Task: estimate the DFT (PBEsol) result for TiGa2 (P6/mmm, no. 191) (remark: doubtful).
Answer: near-EF spin polarization 23.51 %

Q: What does DFT (PBE) give for Bi2RuAlO6 (P4/mmm, no. 123) (remark: doubtful)?
A: The near-EF spin polarization is -19.85 %.